Simulation summary

crystal & symmetry & case & theory & remark & result \\
\hline
ScTi2Zn3 & P4/mmm & - & r²SCAN & - & mean Bader basin volume (Sc) 12.0 Å³; mean Bader basin volume (Ti) 12.4 Å³; mean Bader basin volume (Zn) 20.5 Å³ \\
melt-quenched amorphous HfSrZrO$_{x}$ (Hf:Sr:Zr = 70:19:11) & - & - & r2SCAN+rVV10 & a learned potential made the glass; this method failed its lab check; its conductivities tend to be low & Allen-Feldman thermal conductivity (100 K) 0.395 W/(m K); Allen-Feldman thermal conductivity (150 K) 0.530 W/(m K); Allen-Feldman thermal conductivity (200 K) 0.629 W/(m K); Allen-Feldman thermal conductivity (250 K) 0.701 W/(m K); Allen-Feldman thermal conductivity (400 K) 0.815 W/(m K); Allen-Feldman thermal conductivity (500 K) 0.850 W/(m K) \\
Cs$_{2}$AuTaS$_{4}$ & Fddd, No. 70 & - & r2SCAN+rVV10 & - & mean Bader charge (Cs) 0.83 e; mean Bader charge (Au) 0.04 e; mean Bader charge (Ta) 2.00 e; mean Bader charge (S) -0.92 e \\
SrAgAs & P6$_{3}$/mmc, No. 194 & valence-band holes & HSE06 + spin-orbit coupling & - & Seebeck coefficient at 300 K (doping 1e+18 per cm³) 253 μV/K; Seebeck coefficient at 300 K (doping 1e+19 per cm³) 128 μV/K; Seebeck coefficient at 300 K (doping 1e+20 per cm³) 56 μV/K \\
Ti$_{2}$PdAu$_{3}$ & P4mm, No. 99 & - & MACE-MPA-0 (machine-learned potential) & - & lowest optical phonon at the zone centre (negative if imaginary) 70.21 cm⁻¹ \\
Li$_{4}$UO$_{5}$ & I4/m, No. 87 & substitutional Nb on the U site (NbU) & HSE06 & - & transition level above valence band (+1/-1) 1.02 eV; transition level below conduction band (+1/-1) 3.02 eV \\
B2 YAl & - & - & r²SCAN & - & interband ε2 (0.5 eV) 2.1; interband ε2 (0.75 eV) 8.0; interband ε2 (1 eV) 13; interband ε2 (1.25 eV) 27; interband ε2 (1.5 eV) 44; interband ε2 (2 eV) 31 \\
VCu$_{3}$Zn$_{2}$ & P4/mmm, No. 123 & - & r²SCAN & - & plasma frequency 5.46 eV; rms Fermi velocity 5.64 ×10⁵ m/s; resistivity times mean free path 10.9 ×10⁻¹⁶ Ω m²; lowest plasma frequency 3.61 eV; highest plasma frequency 6.17 eV; resistivity times mean free path along best axis 9.07 ×10⁻¹⁶ Ω m² \\
3R-molybdenum diselenide & - & substitutional Re on the Mo site (ReMo), at the allowed chemical potentials that minimize its formation energy & r2SCAN+rVV10 with HSE06 band edges & - & formation energy with Fermi level in mid gap 0.62 eV \\
Sc$_{2}$VInC & P4/mmm, No. 123 & - & r²SCAN & - & log moment slope with log volume 1.48; hydrostatic bulk modulus 113 GPa \\
Ta$_{4}$Se$_{7}$S & Pm, No. 6 & - & PET-MAD-S 1.6 (machine-learned potential) & doubtful: it includes the strain energy of another functional's geometry & energy of mixing from TaSe2 and TaS2 in the R3m structure 1.460 meV/atom \\
ZnCrF$_{5}$ & C2/c, No. 15 & - & r2SCAN+U & - & electron density of states mass 1.7 m_e; effective density of conduction states at 300 K 5.8e+19 per cm³; distance to the next conduction band of its spin 0.42 eV; distance to the conduction bottom of the other spin 1.22 eV; hole mass 9.8 m_e; hole density of states mass 6.2 m_e \\